## Ag2NiI4 [Fmm2]
r²SCAN+U+rVV10 results
net spin moment: 0.00 μB/atom

## (212) Cu16MgZn7Ge8S32 surface [P-42m]
r2SCAN results
remark: may be polar
surface energy: 0.61 J/m^2

## Tl4VCl6 [P4/mnc]
r²SCAN+U+rVV10 results
heat of formation: -1.29 eV per atom

## Fr2NiCl5 [P4/mmm]
r²SCAN+U+rVV10 results
heat of formation: -1.48 eV per atom

## Sr2AgAuO4 [C2/m], holes
HSE06 + SOC results
thermopower at 900 K for a doping level of 1e+18 cm⁻³: 768 μV K⁻¹
thermopower at 900 K for a doping level of 1e+19 cm⁻³: 570 μV K⁻¹
thermopower at 900 K for a doping level of 1e+20 cm⁻³: 372 μV K⁻¹
thermopower at 900 K for a doping level of 1e+21 cm⁻³: 179 μV K⁻¹

## Ag(NH3)CN [Pbcm]
r²SCAN+rVV10 results
average Ag Bader charge: 0.46 e
average C Bader charge: 0.80 e
average N Bader charge: -1.29 e
average H Bader charge: 0.44 e

## KAlTe2 [C2/c]
r²SCAN+rVV10 results
mass per unit volume: 3.79 g/cm^3
energy relative to the most stable decomposition products: 10 meV atom⁻¹
atomization energy per atom: 3.36 eV per atom

## BaTiP2 [R-3m]
PBEsol+DMFT results
largest long-lived d-shell local moment in the paramagnetic state: 0.000 Bohr magnetons
instantaneous d-shell moment (maximum over sites): 1.474 Bohr magnetons
quasiparticle mass enhancement: 1.055